* Lu3NiOs5 (R-3m): DFT-PBE unit-cell volume (hexagonal axes, Z = 6) 927.2 Å³
* Ba1 Cu2 In1 S4 (I222): PET-OMat-S (machine-learned potential) unit-cell volume 364.7 Å³, number of atoms in the cell 16, volume per atom 22.79 Å³
* Ca2 O8 Ti3 (C2/m): r²SCANh unit-cell volume 317.5 Å³, number of atoms in the cell 26
* Ge4 O18 Si5 (C2/c): DFT (r2SCAN) unit-cell volume (108 atoms) 1402 Å³, volume per atom 12.98 Å³
* Pt1 Si1 Zr1 (F-43m): DFT (LDA) unit-cell volume (12 atoms) 218.8 Å³
* MgCdZn2 (Cmmm): MACE-MPA-0 (machine-learned potential) unit-cell volume 149.5 Å³, number of formula units Z 2
* Co1 Hf1 Si2 (Immm): DFT-PBE unit-cell volume 671.0 Å³, number of formula units Z 12
* As1 In3 N1 P1 (Imm2): PET-OMAD-S (machine-learned potential) unit-cell volume 269.9 Å³, number of atoms in the cell 12, volume per atom 22.49 Å³
* Ge3 Hf3 N8 (R3): DFT-PBEsol unit-cell volume (hexagonal axes) 556.3 Å³, number of formula units Z 3
* NiCu2Be (P4/mmm): PW91 unit-cell volume 42.75 Å³, number of atoms in the cell 4
* Hg1 O3 Zn2 (R-3m): DFT-PBEsol unit-cell volume (hexagonal axes) 215.0 Å³, number of atoms in the cell 18
* Cu2 Pt3 (R-3m): hybrid DFT (HSE06) unit-cell volume (hexagonal axes, Z = 3) 210.4 Å³, volume per atom 14.03 Å³
* O5 Pt2 W1 (R-3m): DFT (r2SCAN) unit-cell volume (hexagonal axes, Z = 6) 745.4 Å³
* Co1 Ni1 Sc1 Si2 (I-4m2): DFT (r2SCAN) unit-cell volume 136.7 Å³, number of atoms in the cell 10
* Al2 P1 Sb1 (Cm): DFT (r2SCAN) unit-cell volume 393.6 Å³, number of formula units Z 4
* B4 Co1 Fe3 (Pm): PET-OMat-S (machine-learned potential) unit-cell volume (Z = 1) 63.27 Å³
* In1 La1 O1 Se2 (Aem2): MACE-MPA-0 (machine-learned potential) unit-cell volume (Z = 4) 465.9 Å³
* C3 Ge1 Hf2 (P3m1): DFT (r2SCAN) unit-cell volume 175.8 Å³, number of formula units Z 2, volume per atom 14.65 Å³
* Ca2MgTe3 (Immm): SevenNet-l3i5 (machine-learned potential) unit-cell volume (Z = 2) 369.5 Å³
* Co1 Gd2 Mn1 Pb2 (P-4m2): DFT (r2SCAN) unit-cell volume 143.9 Å³, number of atoms in the cell 6
* NaBi (P4/mmm): r²SCAN+SOC unit-cell volume 57.39 Å³, number of formula units Z 1
* Al1 As2 Ga2 N1 (I-4m2): DFT-PBE unit-cell volume (Z = 2) 229.5 Å³
* CsSbN2 (Pbca): r²SCAN+rVV10 unit-cell volume (Z = 16) 1286 Å³
* B1 In1 P2 (P3m1): DFT-PBEsol unit-cell volume 70.84 Å³, number of atoms in the cell 4, volume per atom 17.71 Å³
* Al1 B1 N4 Sc2 (P3m1): DFT-PBEsol unit-cell volume (8 atoms) 89.76 Å³, volume per atom 11.22 Å³
* Al2 Cu3 Sn1 (Amm2): DFT (r2SCAN) unit-cell volume 178.2 Å³, number of atoms in the cell 12
* CaV3O8 (C2/m): SevenNet-0 (machine-learned potential) unit-cell volume 336.2 Å³, number of atoms in the cell 24
* Fe1 K1 O4 Rb1 Tl1 (I-4): DFT-PBEsol (remark: not the ground state) unit-cell volume (Z = 2) 287.2 Å³
* Sn2GePb (Pm): PET-OMat-S (machine-learned potential) unit-cell volume (Z = 3) 419.4 Å³
* Cl1 Cs5 F4 (C2/m): r²SCAN+rVV10 unit-cell volume 578.2 Å³, number of formula units Z 2
* N3 Nb2 Ta1 (P-6m2): PET-OMAD-S (machine-learned potential) unit-cell volume 63.96 Å³, number of atoms in the cell 6
* stannite-type Ag2FeSnS4: DFT (r2SCAN) unit-cell volume 365.8 Å³, number of atoms in the cell 16